{"compound": "Ba(OH)Cl", "space_group": "Pnma", "method": "r²SCAN", "constant-volume heat capacity (Cv, 50 K) [J/(mol K)]": 26.4, "constant-volume heat capacity (Cv, 100 K) [J/(mol K)]": 50.4, "constant-volume heat capacity (Cv, 200 K) [J/(mol K)]": 69.6, "constant-volume heat capacity (Cv, 298 K) [J/(mol K)]": 78.0, "constant-volume heat capacity (Cv, 600 K) [J/(mol K)]": 87.2, "constant-volume heat capacity (Cv, 1000 K) [J/(mol K)]": 90.8}
{"compound": "schreibersite (Fe3P)", "experimental value": "density = 7.11 g/cm³ (Fe3P type)", "method": "r²SCAN", "hull distance [meV/atom]": 0.0, "cohesive energy E_c [eV atom⁻¹]": 4.61, "density of states at the Fermi energy [per eV per atom]": 0.49, "Sommerfeld constant without mass enhancement [mJ/(mol K²)]": 4.60, "density ρ [g/cm³]": 7.25}
{"compound": "Ni2CoAl3", "space_group": "P3m1, No. 156", "method": "PBEsol+DMFT", "electronic specific heat coefficient [mJ/(mol K²)]": 28.950}
{"compound": "CaCu2O3", "space_group": "Pmmn", "method": "r²SCAN", "50 K vibrational entropy [J/(mol K)]": 9.0, "100 K vibrational entropy [J/(mol K)]": 33.6, "200 K vibrational entropy [J/(mol K)]": 87.6, "298 K vibrational entropy [J/(mol K)]": 132.0, "600 K vibrational entropy [J/(mol K)]": 225.6, "1000 K vibrational entropy [J/(mol K)]": 299.4}
{"compound": "Ni3Pt7Cu2", "space_group": "Fmmm", "method": "r²SCAN", "hull distance [meV/atom]": 26, "cohesive energy E_c [eV atom⁻¹]": 5.25, "density of states at the Fermi energy [per eV per atom]": 0.74, "Sommerfeld constant without mass enhancement [mJ/(mol K²)]": 21.0, "density ρ [g/cm³]": 16.88, "ΔE_f with SOC [eV atom⁻¹]": -0.111}
{"compound": "U4Ni11Ga20", "space_group": "C2/m, No. 12", "experimental value": "density = 9.26 g/cm³ (monoclinic, variant of Ho4Ga21Ni10 type, single crystal, X-ray density)", "method": "r²SCAN", "hull distance [meV/atom]": 2, "cohesive energy E_c [eV atom⁻¹]": 4.14, "density of states at the Fermi energy [per eV per atom]": 0.46, "Sommerfeld constant without mass enhancement [mJ/(mol K²)]": 38.5, "density ρ [g/cm³]": 9.37, "ΔE_f with SOC [eV atom⁻¹]": -0.428}
{"compound": "SrNi5Sn3", "space_group": "Cmcm", "method": "r²SCAN", "hull distance [meV/atom]": 70, "cohesive energy E_c [eV atom⁻¹]": 4.10, "density of states at the Fermi energy [per eV per atom]": 0.56, "Sommerfeld constant without mass enhancement [mJ/(mol K²)]": 11.88, "density ρ [g/cm³]": 7.61, "ΔE_f with SOC [eV atom⁻¹]": -0.226}
{"compound": "Ti2GeO", "space_group": "R-3m", "method": "PBEsol+DMFT", "electronic specific heat coefficient [mJ/(mol K²)]": 8.472}
{"compound": "WGe2", "space_group": "I4/mmm, No. 139", "method": "PET-OMAD-S (machine-learned potential)", "standard entropy at 298.15 K [J/(mol K)]": 93.00}
{"compound": "Mg6TiO8", "space_group": "Fm-3m", "method": "r²SCAN", "50 K vibrational entropy [J/(mol K)]": 3, "100 K vibrational entropy [J/(mol K)]": 26, "200 K vibrational entropy [J/(mol K)]": 117, "298 K vibrational entropy [J/(mol K)]": 213, "600 K vibrational entropy [J/(mol K)]": 434, "1000 K vibrational entropy [J/(mol K)]": 615}
{"compound": "MnSi2", "system": "(001) thin film, thickness ≈ 15 Å", "method": "PBEsol+DMFT", "electronic specific heat coefficient [mJ/(mol K²)]": 20.799}
{"compound": "MgTiCu4", "space_group": "F-43m, No. 216", "method": "PBEsol+DMFT", "electronic specific heat coefficient [mJ/(mol K²)]": 8.694}
{"compound": "MgRh2In", "space_group": "Fm-3m, No. 225", "method": "PBEsol+DMFT", "electronic specific heat coefficient [mJ/(mol K²)]": 3.620}
{"compound": "Ba3Al2Ge4", "space_group": "C2/m", "method": "r²SCAN", "hull distance [meV/atom]": 0.0, "cohesive energy E_c [eV atom⁻¹]": 3.81, "density of states at the Fermi energy [per eV per atom]": 0.03, "Sommerfeld constant without mass enhancement [mJ/(mol K²)]": 0.63, "density ρ [g/cm³]": 5.14}
{"compound": "EuIr2Ge2", "space_group": "I4/mmm, No. 139", "method": "r²SCAN", "hull distance [meV/atom]": 0.0, "cohesive energy E_c [eV atom⁻¹]": 5.62, "density of states at the Fermi energy [per eV per atom]": 0.47, "Sommerfeld constant without mass enhancement [mJ/(mol K²)]": 5.50, "density ρ [g/cm³]": 12.34, "ΔE_f with SOC [eV atom⁻¹]": -0.763}
{"compound": "Pt2Se3", "space_group": "R-3m, No. 166", "method": "r2SCAN+rVV10", "50 K vibrational entropy [J/(mol K)]": 19.0, "100 K vibrational entropy [J/(mol K)]": 59.5, "200 K vibrational entropy [J/(mol K)]": 127.5, "298 K vibrational entropy [J/(mol K)]": 173.5, "600 K vibrational entropy [J/(mol K)]": 258.0, "1000 K vibrational entropy [J/(mol K)]": 321.5}
{"compound": "Ba4AmRu3O12", "space_group": "C2/m, No. 12", "method": "r²SCAN", "hull distance [meV/atom]": 0.0, "cohesive energy E_c [eV atom⁻¹]": 5.49, "density of states at the Fermi energy [per eV per atom]": 0.19, "Sommerfeld constant without mass enhancement [mJ/(mol K²)]": 8.8, "density ρ [g/cm³]": 7.28, "ΔE_f with SOC [eV atom⁻¹]": -2.335}
{"compound": "HfMo3C2N2", "space_group": "C2/m", "method": "PBEsol+DMFT", "electronic specific heat coefficient [mJ/(mol K²)]": 4.648}
{"compound": "Mn5Ir", "space_group": "Amm2", "method": "r²SCAN", "hull distance [meV/atom]": 29, "cohesive energy E_c [eV atom⁻¹]": 4.09, "density of states at the Fermi energy [per eV per atom]": 0.72, "Sommerfeld constant without mass enhancement [mJ/(mol K²)]": 10.20, "density ρ [g/cm³]": 9.10, "ΔE_f with SOC [eV atom⁻¹]": -0.213}
{"compound": "Ag2ScGaSe4", "space_group": "I-4, No. 82", "method": "r2SCAN+rVV10", "50 K vibrational entropy [J/(mol K)]": 73.6, "100 K vibrational entropy [J/(mol K)]": 151.2, "200 K vibrational entropy [J/(mol K)]": 264.0, "298 K vibrational entropy [J/(mol K)]": 337.6, "600 K vibrational entropy [J/(mol K)]": 473.6, "1000 K vibrational entropy [J/(mol K)]": 574.4}
{"compound": "Sc8CP3S4", "space_group": "R-3m, No. 166", "method": "r²SCAN", "hull distance [meV/atom]": 28, "cohesive energy E_c [eV atom⁻¹]": 5.71, "density of states at the Fermi energy [per eV per atom]": 0.33, "Sommerfeld constant without mass enhancement [mJ/(mol K²)]": 12.3, "density ρ [g/cm³]": 3.50}
{"compound": "Cu2Si", "space_group": "Immm", "method": "PET-OMAD-S (machine-learned potential)", "lowest optical phonon frequency at Γ (imaginary shown as negative) [cm⁻¹]": 134.3, "α_V/3 (300 K) [ppm/K]": 12.39, "Grüneisen constant γ at room temperature": 1.633, "constant-pressure heat capacity at room temperature [J/(mol K)]": 71.10, "standard entropy at 298.15 K [J/(mol K)]": 95.13}
{"compound": "Ti3Ag", "space_group": "P6_3/mmc, No. 194", "method": "PBEsol+DMFT", "electronic specific heat coefficient [mJ/(mol K²)]": 24.996}
{"compound": "Zn8GaAl2", "space_group": "C2/m, No. 12", "method": "r²SCAN", "hull distance [meV/atom]": 46, "cohesive energy E_c [eV atom⁻¹]": 1.94, "density of states at the Fermi energy [per eV per atom]": 0.28, "Sommerfeld constant without mass enhancement [mJ/(mol K²)]": 7.3, "density ρ [g/cm³]": 6.52}